First-principles data

Formula; Symmetry; System; Functional; Result
trigonal TiW₃S₅Te₃; P3m1, No. 156; -; r²SCAN+D3(BJ); "crystallographic density Dx 7.632 g/cm3; average nearest-neighbor distance ⟨dNN⟩ 2.494 Å; lattice parameter a 3.325 Å; lattice constant c 25.96 Å; average distance from the W site to its 6 nearest neighbors 2.523 Å"
LiNbO3-type zinc metagermanate; R3c, No. 161; temperature: 300, bands: hse06, carriers: electrons, doping: 19; AMSET (r²SCAN's bands fitted to HSE06's, with spin-orbit coupling); "AMSET thermopower at n = 10¹⁹ cm⁻³ and T = 300 K -109 μV K⁻¹; peak n-type thermoelectric power factor S²σ at room temperature from AMSET 3.5 μW/(cm K²); (S²σ)_max along the best-performing axis (n-type, T = 300 K, AMSET) 3.5 μW/(cm K²); AMSET n-type PF_best/PF_worst at room temperature and the optimal doping for the best axis 1.0; peak n-type ZT at room temperature with an assumed lattice thermal conductivity 0.10"